Crystal; Theory; Remark; Work of separation [J/m²]
tetragonal In (110) on tetragonal ZnP2 (001); r2SCAN+rVV10; this method failed a lab check: work of separation; 0.742